LiMnSnS<sub>4</sub> (lithium manganese tin sulfide) (Imma, No. 74); PBE; E<sub>form</sub>: -0.69 eV per atom
K<sub>2</sub>Ag<sub>4</sub>Cr<sub>3</sub>O<sub>12</sub> (potassium silver chromium oxide) (P1, No. 1); r2SCAN+U; E<sub>form</sub>: -1.41 eV per atom